First-principles data

| Formula | Space group | Case | Functional | Remark | Result |
|---|---|---|---|---|---|
| Au₄Si | I4̄2m | -4.5% uniaxial deformation along [110] | PET-OMat-S (machine-learned potential) | - | lowest optical phonon at the zone centre (negative if imaginary) 23.31 cm⁻¹ |
| Mg₆Ge₂Si | Immm | - | Boltzmann equation in the hybrid HSE06 | - | share of the lattice thermal conductivity that is tunnelling between modes at 300 K by the Boltzmann equation in HSE06 4.89 %; ratio of the best direction's lattice thermal conductivity to the worst's at 300 K by the Boltzmann equation in HSE06 1.19; lattice thermal conductivity in HSE06 at 300 K in the worst direction 5.67 W/(m K); mean width of the phonons, as a share of their frequency, at 300 K by the Boltzmann equation in HSE06 1.31 %; mean lattice thermal conductivity at 300 K by the Boltzmann equation in HSE06 6.28 W/(m K) |
| Sc₅ZrN₄ | C2/m | - | Meep, on r2SCAN | - | wire-grid extinction ratio at 248 nm 26.8 dB |
| DyPdSb | P6₃mc | electron transport | r2SCAN + spin-orbit coupling | The undoped crystal's own electrons and holes change the coefficient by 10 μV/K or more up to 10²¹ per cm³ at 300 K, up to 10²¹ at 600 K and up to 10²¹ at 900 K, and the second set's often at heavier doping and lower temperature too. Those values hang on the overlap, and on giving electrons and holes the same relaxation time. In the DFT code and without spin-orbit coupling, HSE06 gives these bands no gap | highest power factor over relaxation time (300 K) 7.5 ×10¹⁰ W/(m K² s); highest power factor over relaxation time (600 K) 21 ×10¹⁰ W/(m K² s); highest power factor over relaxation time (900 K) 28 ×10¹⁰ W/(m K² s) |
| K2Na(CO3)(HCO3)·2H2O | Pnma | - | r2SCAN+rVV10 | without LO-TO splitting | highest zone-center phonon frequency 3492 cm⁻¹ |
| YAgSn2 | P4/mmm | - | r²SCAN | - | bulk modulus 70 GPa |
| WMo₂TiSe₈ | P3m1 | +2.4% uniaxial deformation along [112̄0] | r2SCAN+D3(BJ) | - | mean transverse strain -0.519 % |
| TaNbCr2Co2 | Imm2 | - | PET-OMat-S (machine-learned potential) | without LO-TO splitting | highest zone-center phonon frequency 321 cm⁻¹ |